DFT results

Q: What does hybrid DFT (HSE06) give for orthorhombic Ag₃SbSe₄ [No. 31]?
A: The calculated band gap is 0.88 eV.

Q: What does hybrid DFT (HSE06) give for orthorhombic magnesium selenide [No. 63]?
A: The calculated band gap is 2.56 eV.
As measured, MgSe (zinc blende, F-43m) has a band gap of 4.05 eV (300 K).

Task: estimate the DFT (r2SCAN) result for orthorhombic Au₅Zn₆ [No. 71].
Answer: calculated band gap 0.00 eV

Task: estimate the r2SCAN+rVV10 result for orthorhombic RuBrF₃ [No. 65].
Answer: calculated band gap 1.39 eV